Computed values

The (110) surface plane of Ta4BTe8 (#55) was studied in the study of adsorption in BEEF-vdW (on RPBE's structures), where its σ_BEEF-vdW(ΔE_ads(H)) equals 0.05 eV, its σ_BEEF-vdW(ΔE_ads(S)) equals 0.13 eV and its σ_BEEF-vdW(ΔE_ads(H) − ΔE_ads(S)) equals 0.13 eV.